Computed values

- Ag2ZnBr4 in I-42m: r²SCAN+rVV10 V$_{zz}$(Ag) -2.39 ×10²¹ V/m², EFG asymmetry (Ag) 0.00, V$_{zz}$(Zn) 1.48 ×10²¹ V/m², EFG asymmetry (Zn) 0.00, absolute value of eQV_zz/h at the zinc nucleus 4.36 MHz, highest Zn NQR frequency 1.31 MHz
- Gd$_{2}$SiI$_{2}$ in P$\bar{3}$m1, trigonal: r²SCAN+rVV10 V$_{zz}$(Gd) 0.132 ×10²¹ V/m², EFG asymmetry (Gd) 0.70, absolute value of eQV_zz/h at the gadolinium nucleus 4.05 MHz, highest Gd NQR frequency 2.18 MHz, V$_{zz}$(Si) -0.093 ×10²¹ V/m², EFG asymmetry (Si) 0.28
- K2AcIO6 in Fm-3m: r²SCAN V$_{zz}$(K) 0.00 ×10²¹ V/m², V$_{zz}$(Ac) 0.00 ×10²¹ V/m², V$_{zz}$(I) 0.00 ×10²¹ V/m², V$_{zz}$(O) 13.8 ×10²¹ V/m², EFG asymmetry (O) 0.00, absolute value of eQV_zz/h at the oxygen nucleus 8.56 MHz
- Tl$_{2}$PbHgCl$_{4}$ in C2/m, monoclinic: r²SCAN+rVV10 V$_{zz}$(Tl) 4.61 ×10²¹ V/m², V$_{zz}$(Pb) 8.45 ×10²¹ V/m², EFG asymmetry (Pb) 0.56